We ran DFT (PBE) on TiNbO2 in R-3m and found that its unit cell volume (hexagonal axes, 36 atoms) is 430.9 Å³.
We ran DFT (PBEsol) on rhombohedral O<sub>2</sub>Si<sub>7</sub>Y<sub>2</sub> in R-3m and found that its unit cell volume (hexagonal axes, Z = 6) is 1202 Å³.
We ran DFT (PBE) on NbPtSn in F-43m and found that its unit cell volume (Z = 4) is 251.0 Å³.
When tetragonal CsGeRh in P4/nmm is calculated with r²SCAN+rVV10, the unit cell volume is 211.2 Å³, the number of formula units Z is 2 and the volume per atom is 35.20 Å³.
We ran DFT (PBEsol) on tetragonal BeC<sub>4</sub>V<sub>4</sub> in I4/m and found that its unit cell volume (Z = 2) is 169.2 Å³ and its volume per atom is 9.400 Å³.
When TiNbO4 in R-3m is calculated with SevenNet-0 (machine-learned potential), the unit cell volume (hexagonal axes) is 179.5 Å³, the number of formula units Z is 3 and the volume per atom is 9.975 Å³.
We ran MACE-MPA-0 (machine-learned potential) on ZrTi2Ni3Si3 in P3m1 and found that its unit cell volume (Z = 1) is 135.8 Å³.
We ran r²SCAN+rVV10 on cubic PdRuY<sub>2</sub> in Fm-3m and found that its unit cell volume (Z = 4) is 321.6 Å³ and its volume per atom is 20.10 Å³.